Computed values

| compound | space group | method | result |
|---|---|---|---|
| AgGa14Al | #123 | r2SCAN | partial DOS of Ag 4d states at EF per eV and Ag atom 0.062; partial DOS of Ga 4s states at EF per eV and Ga atom 0.11; partial DOS of Ga 4p states at EF per eV and Ga atom 0.22; partial DOS of Al 3p states at EF per eV and Al atom 0.21 |
| La5RhGa2 | #55 | r2SCAN | spectral reflectance R(λ) at 450 nm 53 %; spectral reflectance R(λ) at 550 nm 57 %; spectral reflectance R(λ) at 633 nm 57 %; spectral reflectance R(λ) at 650 nm 57 % |